Simulation summary

V3Ge0.5Ga0.5 in Pm-3n, no. 223, random solid solution by r2SCAN => mixing energy 2.5 meV/atom, interaction parameter 0.040 eV per shared site, density 6.82 g/cm³, volume above Vegard's law 0.1 %
Cu4ZnSi in Cmcm by r2SCAN => mean Bader basin volume (Cu) 12.0 Å³, mean Bader basin volume (Zn) 14.8 Å³, mean Bader basin volume (Si) 13.8 Å³
KC4O3N2H4I in P21/c, no. 14 by r2SCAN => shear modulus 5 GPa, Young's modulus 14 GPa
CuScSi(10-10) surface in P-62m, no. 189, Sc termination above Si by r2SCAN => surface energy 1.93 J/m2
TaZnMgN3 in Cc, no. 9 by HSE06 => volume 12.9 Å³/atom
portlandite (calcium hydroxide) by RPBE => highest phonon at Γ with LO-TO splitting 3751 cm⁻¹
α-zirconium(10-12) surface by r2SCAN+rVV10 => surface energy 2.03 J/m2 [expt.: Zr (α (hcp), P63/mmc): mean surface energy = 1.9 J/m²]
InYFr2Br6 in Fm-3m, no. 225 by r2SCAN => r2SCAN gap without the coupling 3.01 eV